DFT results

Formula & Space group & Case & Theory & Electronic specific heat coefficient [mJ/(mol K²)] \\
\hline
PdCo$_5$Ge$_3$ & Amm2, orthorhombic & - & PBEsol+DMFT & 76.005 \\
Sn$_3$AgCo$_3$ & Cm, monoclinic & - & PBEsol+DMFT & 24.997 \\
HfMn2P2 & I4/mmm & - & PBEsol+DMFT & 10.285 \\
TiNbCN & R3m, rhombohedral & at 7.5 GPa & PBEsol+DMFT & 3.396 \\
VCo2Ga & Fm-3m & (110) surface, 4.0 Å film & PBEsol+DMFT & 18.092 \\
PdAu & I4$_1$/amd, tetragonal & - & PBEsol+DMFT & 1.486 \\
BiTi$_2$As & R$\bar{3}$m, rhombohedral & - & PBEsol+DMFT & 6.348 \\
GaAlCo$_4$Fe$_2$C$_2$ & I4/mmm, tetragonal & - & PBEsol+DMFT & 48.91 \\
AlGa$_3$Co$_4$ & P4/mmm, tetragonal & (110) slab, 4.0 Å film & PBEsol+DMFT & 91.20 \\
Sn$_2$VS$_3$Se$_3$ & R3, rhombohedral & +2.4% biaxial strain in the (0001) plane, other dimensions held & PBEsol+DMFT & 9.576 \\
LaCoZn3 & Pm-3m & at 15 GPa & PBEsol+DMFT & 13.765 \\
Ti3In & I4/mmm & - & PBEsol+DMFT & 10.120 \\
CuRhZrSi$_2$ & F222, orthorhombic & - & PBEsol+DMFT & 6.295 \\
CoNiV2Sb4 & P-31m & - & PBEsol+DMFT & 28.944 \\
V4N3 & I4/mmm & on the lattice of Nb4N3 & PBEsol+DMFT & 38.696 \\
ZnRu$_4$Hf$_3$ & R$\bar{3}$m, rhombohedral & - & PBEsol+DMFT & 10.080 \\